[r2SCAN+rVV10] SnCaF6(102) surface (space group P42/mcm) (remark: about 0.3 eV more on a face of like energy): surface semilocal electron affinity = 4.23 eV, surface semilocal ionisation energy = 10.23 eV
[r2SCAN+rVV10] Nb2ZrZnO8(101) surface (space group P2) (remark: a learned potential puts a cut that couldn't be used 0.21 J/m² lower): surface semilocal electron affinity = 3.96 eV, surface semilocal ionisation energy = 7.72 eV
[r2SCAN+rVV10] Ga2HgS2(0001) surface (space group R-3m): surface semilocal electron affinity = 4.12 eV, surface semilocal ionisation energy = 5.57 eV